Calculated properties

With r2SCAN+U, we obtain for CsPbCrF₆ (Imma) a conventional cell volume (36 atoms) of 642.6 Å³ and a volume per atom of 17.85 Å³.